Simulation summary

rhombohedral Cu9Ca2Sr (space group R-3m) / r²SCAN / imaginary part of the interband dielectric function at 3 eV 7.3 / imaginary part of the interband dielectric function at 5 eV 5.1
CuGaTeS (space group Cc), interstitial H / r2SCAN with HSE06 band edges (remark: further charges may be stable) / 0–0 transition energy for electron capture starting from charge state 0 0.85 eV / dFC (electron capture, initial charge state 0) 0.27 eV / avg. phonon energy (e⁻ capture at q = 0) 103 meV / classical ΔEb for nonradiative electron capture at charge 0 0.31 eV / PL peak position for radiative electron capture by the 0 charge state 0.58 eV / photoluminescence linewidth at room temperature for recombination of a conduction-band electron with the defect in charge state 0 0.40 eV
zinc-blende cadmium telluride (space group F-43m), V_Cd-P_Te pair / HSE (remark: the host may rearrange around P_Te–v_Cd(+1); P_Te–v_Cd can rearrange into a lower defect) / metastable E(2+/+) - E_VBM 0.25 eV / metastable E_CBM - E(2+/+) 1.27 eV
Rb4CeDy3S8 (space group R-3m) / r2SCAN+rVV10 / ΔHf -2.2 eV per atom
Cs3CdPu2S6 (space group C2/m) / r2SCAN+rVV10 / mean Bader atomic volume of cesium 35.2 Å3 / mean Bader atomic volume of cadmium 18.1 Å3 / mean Bader atomic volume of plutonium 19.8 Å3 / mean Bader atomic volume of sulfur 30.5 Å3
ZrFeSn2 (space group P-4m2) / r²SCAN (remark: the magnetic order is undecided) / magnetic moment 0.7 μB per atom
YScRuPt (space group P4mm) / r²SCAN / Fermi-level density of states 0.25 per eV per atom
Mg2NiBeGe2 (space group P-4m2), spin-orbit: if heavy / r²SCAN / line resistivity at 8 nm linewidth and 300 K (square cross-section, r2SCAN with any spin-orbit coupling correction) 25.0 uOhm cm
Tl2CuPa2S6 (space group C2/m) / r2SCAN+rVV10 / electron DOS mass mde 4.2 m₀ / electron effective density of states (Nc) at room temperature 2.1e+20 cm⁻³ / energy separation to the next conduction band of the same spin 0.01 eV / absolute energy difference between the majority- and minority-spin conduction band edges 0.23 eV / mh 25 m₀ / valence-band density-of-states effective mass 11 m₀
TaRu(111) (P4/mmm)/Ti3O(0001) (P-31c) junction / r2SCAN+rVV10 / interface separation energy 5.07 J/m2 / shortest film–substrate distance 2.42 angstrom / contact potential difference 0.000672 eV
orthorhombic K4Sb3 (space group Cmcm) / r2SCAN+rVV10 / Fermi-level DOS including spin-orbit effects 0.26 per eV per atom
cubic AlAuNiTi (space group F-43m) / r²SCAN / imaginary part of the interband dielectric function at 0.5 eV 33 / imaginary part of the interband dielectric function at 0.75 eV 36 / imaginary part of the interband dielectric function at 1 eV 30 / imaginary part of the interband dielectric function at 1.25 eV 16 / imaginary part of the interband dielectric function at 1.5 eV 12 / imaginary part of the interband dielectric function at 2 eV 14